Computed values

Calculations on the amorphous Al2O3/Hf3Tl interface with r2SCAN (remark: a learned potential made the glass) yield a Φm of the separated electrode of 3.65 eV and a work of separation W_sep without relaxation of 2.27 J/m2.

With r2SCAN, we obtain for Sr2MgZn6 in No. 164 an imaginary part of the interband dielectric function at 3 eV of 5.8 and an imaginary part of the interband dielectric function at 5 eV of 2.9.

Calculations on a (100)-oriented surface of La2PdZn in No. 11 (slab thickness = 11.1 Å) with PBEsol yield a calculated electronic band gap of 0.00 eV.

With r2SCAN, we obtain for Ca6MgNi in No. 166 an average QTAIM charge of Ca of 0.88 e, an average QTAIM charge of Mg of -2.31 e and an average QTAIM charge of Ni of -2.99 e.

With r²SCAN+rVV10, we obtain for amorphous Si-Al-B-Sr-O-N (cation ratio Si:Al:B:Sr = 58:15:14:13, N/(N+O) = 0.36) (remark: a learned potential made the glass) a ⟨Z*⟩ of Al of 2.69 e, a ⟨Z*⟩ of B of 2.03 e, a ⟨Z*⟩ of N of -2.14 e, a ⟨Z*⟩ of O of -1.84 e, a ⟨Z*⟩ of Si of 3.15 e and a ⟨Z*⟩ of Sr of 2.48 e.

Calculations on amorphous Si-Al-O-N (cation ratio Si:Al = 53:47, N/(N+O) = 0.25) with r²SCAN+rVV10 (remark: a learned potential made the glass) yield a dens. of 2.82 g/cc.

Calculations on Ba5Ge2As in No. 140 with r2SCAN yield a per-atom electron population of the occupied As(4s) states of 1.8, an occupied As 4s band centre relative to EF of -10.11 eV, a per-atom electron population of the occupied As(4p) states of 4.9 and an occupied As 4p band centre relative to EF of -2.15 eV.

With HSE06, we obtain for KNa2Cl3 in No. 164 a calculated minimum direct band gap of 6.43 eV and a calculated Eg (with SOC) of 6.40 eV.

Calculations on SrRuO3 in No. 12 with r2SCAN (remark: without LO-TO splitting) yield an ω_max(Γ) of 733 cm⁻¹.

With r2SCAN, we obtain for Ta5CoSi2 in No. 140 a modulus of rigidity of 117 GPa and an E of 296 GPa.

Calculations on BC3N in No. 156 with r2SCAN yield a maximum local magnetic moment of 0.23 μ_B, a net magnetization of 0.01 T, a spin polarization ratio at the Fermi energy (absolute value) of 78 % and an energy of the lowest non-ferromagnetic order relative to the ferromagnetic state of 25.7 meV per magnetic atom.

With r2SCAN, we obtain for the (01-11) surface of TiCrAs2 in P-3m1 (ending in Cr over 2 As) a sphere-integrated magnetisation of the outermost chromium atoms of 3.46 μ_B.

With r2SCAN, we obtain for La2Ni3AgGe4 in P-4m2 an unscreened Drude plasma energy of 4.50 eV, a lowest principal unscreened plasma frequency of 3.70 eV, an energy of the lowest plasmon mode of 14.80 eV, an absorptance averaged over the solar spectrum in the opaque limit of 45 %, a luminous transmittance of a 10 nm thick film of 32 % and a width of the hyperbolic frequency range of 0.00 eV.

Calculations on orthorhombic CaB2O4 (101) on an orthorhombic BiF3 (010) substrate with r²SCAN+rVV10 yield an interface separation energy of 0.82 J/m2, a d_min (film–substrate) of 1.60 angstrom and an interface dipole of -0.77 eV.

With r²SCAN+U+rVV10, we obtain for TlBaMnCl5 in No. 15 a density of states effective mass for electrons of 3.7 m0, a 300 K effective density of conduction-band states NC of 1.8e+20 cm^-3, a gap to the next-higher conduction band in the same spin channel of 0.06 eV, a hole effective mass of 4.8 m0, a hole DOS mass mdh of 9.7 m0 and an effective density of states at the valence band edge at 300 K of 7.6e+20 cm^-3.

Calculations on hole carriers in Ag2AlBSe4 in No. 82 with HSE06+SOC yield a thermopower at 300 K for a doping level of 1e+18 cm⁻³ of 620 μV/K, a thermopower at 300 K for a doping level of 1e+19 cm⁻³ of 423 μV/K, a thermopower at 300 K for a doping level of 1e+20 cm⁻³ of 241 μV/K and a thermopower at 300 K for a doping level of 1e+21 cm⁻³ of 99 μV/K.

With r2SCAN, we obtain for Ge on Ga's site next to Zn on Ga's site in beta-Ga2O3 in C2/m an E(+2/+1) - E_VBM of -0.33 eV and an E(+1/0) - E_VBM of 0.08 eV.

Calculations on monoclinic Li2SnO3 with r2SCAN yield an RMS atomic displacement (O, a axis, 298 K) of 0.082 angstrom, a √⟨u_b²⟩ of O at 298 K of 0.082 angstrom and a 298 K rms displacement ⟨u_c²⟩^(1/2) of oxygen atoms of 0.084 angstrom.

Calculations on η-Mn3N2 in I4/mmm with r2SCAN yield a sum of the elastic compliance constants s11 and s12 at 0 K of 3.33 1/TPa, an elastic compliance constant s13 at T = 0 K of -0.51 1/TPa and an elastic compliance constant s33 at T = 0 K of 3.00 1/TPa.

Calculations on ZnGa2GeN4 in No. 121 with r2SCAN yield a high-frequency dielectric constant ε∞ of 5.57, an ionic dielectric constant ε_ion of 4.44, a n of 2.36, a birefringence Δn of 0.006, a below-bandgap Fresnel reflectance of 0.164 and an electronic part of the polarisability (αel) of 13.1 Å³ per formula unit.

With r2SCAN, we obtain for Ca2Pd3CuSn4 in No. 115 a N(EF) of 0.41 per eV per atom.

Calculations on Sr5Ag2N in No. 69 with r²SCAN+rVV10 yield a reflectance (λ = 450 nm) of 35 %, a reflectance (λ = 550 nm) of 30 %, a reflectance (λ = 633 nm) of 41 % and a reflectance (λ = 650 nm) of 43 %.

With r2SCAN, we obtain for BiSnF7 in No. 14 an effective mass of electrons along the crystallographic b axis of 0.74 m0, an electron effective mass in a direction tilted 20 degrees from the a axis of 0.91 m0 and an electron m* at 20° relative to the a–b plane normal of 2.3 m0.

With r²SCAN+rVV10, we obtain for Cmce Ga(001) on Pmn21 Cu2MgSiS4(110) a d_min (film–substrate) of 2.45 angstrom and an interface dipole of -0.36 eV.

With r2SCAN, we obtain for Sc2ZnC in No. 194 a principal EFG component Vzz at the Sc site of 1.48 ×10²¹ V/m², a quadrupole asymmetry parameter for scandium of 0.00, an unsigned quadrupole coupling constant (QCC) of Sc of 7.89 MHz, a highest Sc NQR frequency of 1.69 MHz, a principal EFG component Vzz at the Zn site of -3.50 ×10²¹ V/m² and a quadrupole asymmetry parameter for zinc of 0.00.

With r²SCAN+U, we obtain for a random substitutional alloy of CaV0.25Rh0.75O3 in No. 62 an average nearest-neighbor distance d(V–O) of 1.90 angstrom and an average nearest-neighbor distance d(Rh–O) of 2.01 angstrom.

With r2SCAN, we obtain for BaAg2S2 in No. 139 an average on-site harmonic force constant for silver of 46 N/m, an average on-site harmonic force constant for barium of 45 N/m and an average on-site harmonic force constant for sulfur of 69 N/m.

Calculations on HfPdAg in No. 63 with r2SCAN yield a stiffness coefficient c11 of 282 GPa, a stiffness coefficient c12 of 111 GPa, a stiffness coefficient c13 of 64.6 GPa, a stiffness coefficient c22 of 252 GPa, a stiffness coefficient c23 of 106 GPa and a stiffness coefficient c33 of 289 GPa.

With r²SCAN+rVV10, we obtain for matlockite-type BiOBr (temp. 600 K) a median mean free path of heat-carrying phonons of 9.1 nm, a median vg of heat-carrying phonons of 1.8 km s⁻¹ and a median relaxation time of heat-carrying phonons of 5.0 ps.

With PBEsol, we obtain for B4PAsSb2 in Amm2 (at 1 GPa) a bulk elastic modulus of 130 GPa.

Calculations on Ni12CuB5 in Immm with r2SCAN yield a reflectance (λ = 450 nm) of 58 %, a reflectance (λ = 550 nm) of 62 %, a reflectance (λ = 633 nm) of 64 % and a reflectance (λ = 650 nm) of 65 %.

With HSE06, we obtain for hafnium at the titanium position in amorphous TiO (atomic ratio Ti:O = 33.3:66.7) (arithmetic mean over sites) (remark: this method failed its lab check; a learned potential made the glass) an E(+1/0) - E_VBM of 0.81 eV and a donor ionization energy (+1/0) of 3.43 eV.